Computed values

K2Cd2O3 in P21/c by r²SCAN + spin-orbit coupling (remark: The undoped crystal's own electrons and holes change the coefficient by 10 μV/K or more up to 10¹⁸ per cm³ at 900 K, and the second set's often at heavier doping and lower temperature too. Those values hang on the gap, and on giving electrons and holes the same relaxation time. r2SCAN usually makes a gap too narrow. HSE06 gives these bands a gap of 1.93 eV) => undoped carriers of each sign (600 K) 1.8e+15 per cm³, undoped carriers of each sign (900 K) 1.4e+17 per cm³
orthorhombic KCd(OCN)3 in #62 by r²SCAN => mean Bader charge (K) 0.90 e, mean Bader charge (Cd) 1.35 e, mean Bader charge (C) 2.04 e, mean Bader charge (O) -1.26 e, mean Bader charge (N) -1.52 e
orthorhombic Rb2KNaO2 in #72 by r²SCAN => electron mass (along a) 0.35 m_e, electron mass (along c) 0.39 m_e, electron mass (along b) 0.42 m_e
orthorhombic Rb4At3Br in #65 by r²SCAN+rVV10 => volume 49.1 Å³/atom
orthorhombic Cs2CuHgBr5 in #36 by r²SCAN+rVV10 => electrons per atom (filled shells, Cs 5p) 6.0, band centre from the valence band top (filled shells, Cs 5p) -8.25 eV, electrons per atom (filled shells, Cu 3d) 9.9, band centre from the valence band top (filled shells, Cu 3d) -0.64 eV, electrons per atom (filled shells, Hg 5d) 10, band centre from the valence band top (filled shells, Hg 5d) -6.98 eV
monoclinic Y4CuIn in #11 by r²SCAN => colour CIELAB (L*) 77, colour CIELAB (a*) -1, colour CIELAB (b*) 7, colour CIELAB (C*) 7
monoclinic Sr2InNbO6 in #14, Dy-for-Sr substitution by HSE06 (remark: 4f levels left out) => transition level above valence band (+1/0) 4.44 eV, transition level below conduction band (+1/0) 0.84 eV
HfZr2Ni4Sb4 in I-42m by r²SCAN => mean Bader charge (Hf) 1.62 e, mean Bader charge (Zr) 1.56 e, mean Bader charge (Ni) -0.73 e, mean Bader charge (Sb) -0.46 e